DFT results

With DFT-r2SCAN, we obtain for Hf3N8Sc5 (R-3m) a formation energy per atom of -2.15 eV per atom.

Calculations on mobile electrons in BrDyS (Pmmn) with DFT-HSE06 yield a maximum power factor divided by relaxation time at 300 K with a Seebeck coefficient magnitude of at least 100 μV/K of 21 ×10¹⁰ W/(m K² s).

With DFT-HSE06, we obtain for Cd2OSe (I-42d) (pressure: 8 GPa) a calculated minimum direct band gap of 0.999 eV.

With DFT-r2SCAN, we obtain for B2CaHfO6 (R-3c) an a of 4.902 angstrom, a length of lattice vector c of 32.71 angstrom, a ρ of 4.921 g/cm^3, an average nearest-neighbor distance of 1.549 angstrom, a shortest B nearest-neighbour distance of 1.375 angstrom and a d_max from B to its first coordination shell of 1.375 angstrom.

With DFT-r2SCAN, we obtain for O6RbTaTe (Imma) an electron m* (∥ c) of 0.49 m0, a me* along a of 0.65 m0 and a b-axis electron effective mass of 1.2 m0.

With HSE06 + spin-orbit coupling, we obtain for Ba4Bi2O (I4mm) an electron effective mass along the lightest direction of 0.15 m0, an electron effective mass along the heaviest direction of 0.86 m0, an electron DOS effective mass of 0.24 m0, an effective density of states at the conduction band edge at 300 K of 3e+18 per cm³, a mh* of 0.17 m0 and a minimum hole effective mass over all directions of 0.12 m0.

Calculations on MoO6SiV2 (P1) with r²SCAN+U yield a mean Bader effective charge QB of V of 1.75 e, a mean Bader effective charge QB of Mo of 1.87 e, a mean Bader effective charge QB of Si of 3.31 e and a mean Bader effective charge QB of O of -1.45 e.

Calculations on AsMg2Na2P (P4mm) with PET-OMAD-S (machine-learned potential) (remark: without LO-TO splitting) yield a highest optical phonon frequency at Γ of 336 cm⁻¹.

Calculations on GeCl2·2H2O (P21/c) with r²SCAN+rVV10 yield a H 1s PDOS per atom integrated over occupied states of 0.4, a hydrogen 1s band centre (filled states only, valence band top at zero) of -7.79 eV, a Cl 3p PDOS per atom integrated over occupied states of 5.4 and a chlorine 3p band centre (filled states only, valence band top at zero) of -1.81 eV.

With r²SCAN+rVV10 shifted to the HSE06 gap, we obtain for Cs2FORb (Cmcm) a refractive index n along [100] at λ = 589 nm of 1.82, a nb(589 nm) of 1.81 and an index of refraction along c at a wavelength of 589 nm of 1.72.

With DFT-PBEsol, we obtain for Pb2MnNSb (P4/mmm) (remark: not the ground state) a magnetic moment of 0.73 μ_B/atom.

Calculations on CuRhS4Si (Imma) with DFT-r2SCAN yield a formation energy relative to the convex hull of 0.0 meV atom⁻¹, a cohesive energy Ec of 4.38 eV per atom and a ρ of 4.64 g/cm^3.